First-principles data

Crystal; Symmetry; Functional; N-type doping limit below the conduction-band bottom [eV]
beta-Cu2HgI4; I-42m; the study of doping limits (r2SCAN+rVV10, against HSE06's band edges); 0.97
Cs2Tl2V2O7; P-3m1; the study of doping limits (r2SCAN, against HSE06's band edges); 0.24